DFT results

At the r²SCAN+D3(BJ) level, triclinic C4 N5 S3 (space group P-1) shows a volume of the unit cell (24 atoms) of 324.4 Å³ and a volume per atom of 13.52 Å³.

According to r2SCAN meta-GGA, PdCu8Sn3 (space group Cmcm) has a unit cell volume of 685.9 Å³ and a number of atoms in the cell of 48.

According to DFT (PBE), tetragonal Br1 Cs3 I2 (space group P4/mmm) has a unit cell volume (Z = 1) of 288.3 Å³.

At the PET-OMAD-S (machine-learned potential) level, W2C (space group P-31m) shows a unit cell volume (9 atoms) of 111.2 Å³.

At the DFT (PBEsol) level, cubic Ba1 O6 Sr1 Te1 Zn1 (space group F-43m) shows a unit cell volume (Z = 4) of 519.0 Å³.

According to r²SCAN+U, orthorhombic Co1 Cs2 O4 Si1 (space group Cmc21) has a conventional cell volume (Z = 4) of 594.2 Å³.

According to DFT (PBE), CsSrWNbO6 (space group F-43m) has a volume of the unit cell of 542.0 Å³ and a number of atoms in the cell of 40.

According to GFN1-xTB (tight binding), Ga6BAs7 (space group R3m) has a volume of the unit cell (hexagonal axes, 42 atoms) of 941.9 Å³ and a volume per atom of 22.43 Å³.

According to HISS, monoclinic Hf1 K2 Li2 Se4 (space group C2/m) has a unit cell volume of 436.0 Å³ and a number of formula units Z of 2.

According to DFT (PBEsol), monoclinic Ag4 Sb1 Se4 (space group C2/m) has a unit cell volume (18 atoms) of 415.1 Å³ and a volume per atom of 23.06 Å³.

At the r2SCAN meta-GGA level, tetragonal Au1 Cs1 Na2 Te2 (space group I4/mmm) shows a unit cell volume (Z = 2) of 474.0 Å³.

According to r2SCAN meta-GGA, orthorhombic Ni2 Se2 Y5 (space group Cmce) has a conventional cell volume (Z = 4) of 829.1 Å³.

According to PET-OMat-S (machine-learned potential), orthorhombic ordered Ba0.75Ca0.25S (space group Cmmm) has a conventional cell volume (16 atoms) of 497.7 Å³.

At the r2SCAN meta-GGA level, triclinic B1 H4 N1 O8 P2 Zn1 (space group P-1) shows a unit-cell volume (34 atoms) of 352.2 Å³ and a volume per atom of 10.36 Å³.

According to r2SCAN meta-GGA, rutile-type WO2 has a unit-cell volume of 65.94 Å³ and a number of atoms in the cell of 6.

At the OFR2 level, HgAsP (space group R3m) shows a cell volume (hexagonal axes) of 224.5 Å³ and a number of formula units Z of 3.

At the DFT (PBEsol) level, hexagonal Al1 In2 P3 (space group P63mc) shows a unit-cell volume (12 atoms) of 283.8 Å³.

According to r2SCAN meta-GGA, monoclinic Au2 K3 P2 Rb1 (space group Pm) has a volume of the unit cell of 231.1 Å³ and a number of formula units Z of 1.

According to SG4, cubic Au1 Cu4 Hf1 (space group F-43m) has a unit cell volume of 322.5 Å³, a number of atoms in the cell of 24 and a volume per atom of 13.44 Å³.

At the HSE06 hybrid DFT level, tetragonal Au1 Ge1 Mg1 Zn2 (space group I4mm) shows a cell volume V of 180.0 Å³ and a number of atoms in the cell of 10.

At the r2SCAN meta-GGA level, Nd3NbO7 (space group Cmc21) shows a volume of the unit cell of 638.9 Å³ and a number of formula units Z of 4.

At the DFT (PBEsol) level, PrAsTe (space group Pnma) shows a volume of the unit cell (Z = 4) of 309.3 Å³.

At the r2SCAN meta-GGA level, Mg8Hg3ZrS12 (space group P1) shows a conventional cell volume (24 atoms) of 579.1 Å³ and a volume per atom of 24.13 Å³.

According to PET-OMat-S (machine-learned potential), rhombohedral Cu4 Ru1 (space group R-3m) has a unit cell volume (hexagonal axes, 15 atoms) of 185.7 Å³ and a volume per atom of 12.38 Å³.